Calculated properties

* Cu4Zn2SnPbS8 (Pm): WC DOS within ~0.4 eV of EF 0.295 states/eV per atom, mixing energy relative to Cu2ZnSnS4 and Cu2ZnPbS4 in the Pmn21 structure 2.418 meV/atom
* Ti2MoCu (Fm-3m), V_Ti×, 32-atom simulation cell: DFT (PBEsol) DOS within ~0.4 eV of EF 0.789 states/eV per atom
* W3MoCu2Co10 (P4/mmm): v2-sregTM DOS within ~0.4 eV of EF 0.792 states/eV per atom, spin polarization ratio near the Fermi energy -12.95 %, highest spin magnetic moment among all atomic sites 1.378 μ_B
* LaCo2Ga5 (Immm): r²SCAN+rVV10 DOS within ~0.4 eV of EF 0.525 states/eV per atom
* Zr2PtCo3Si4 (P-4m2): HISS DOS within ~0.4 eV of EF 0.283 states/eV per atom
* MgRh2Ga4 (P4_2/mnm): DFT (r2SCAN) DOS within ~0.4 eV of EF 0.363 states/eV per atom
* Sc5Ir6Sn (C2/m): AM05 DOS within ~0.4 eV of EF 0.331 states/eV per atom
* Y2RuNiGa4 (Amm2), H_i×, 32-atom simulation cell: DFT (PBEsol) DOS within ~0.4 eV of EF 0.574 states/eV per atom
* CoPt3 (C2/m), magnetic configuration: parallel: DFT (PBEsol) DOS within ~0.4 eV of EF 1.193 states/eV per atom, spin polarization ratio near the Fermi energy -26.03 %, highest spin magnetic moment among all atomic sites 1.946 μ_B [experiment: CoPt3 (L1_2 ordered, Pm-3m): ordered moment = 1.64 μB (for Co, bulk, chemically ordered, polarized neutron scattering)]
* Rh3BSn (I4/mcm), Sb_Sn, sublattice concentration 1/6: r²SCAN+SOC DOS within ~0.4 eV of EF 0.441 states/eV per atom
* Zr4RhAg (Cmmm): WC DOS within ~0.4 eV of EF 0.676 states/eV per atom
* Mg5Rh6P (C2/m), Ni_Rh (13-fold site), sublattice concentration 1/12: hybrid DFT (HSE06) DOS within ~0.4 eV of EF 0.247 states/eV per atom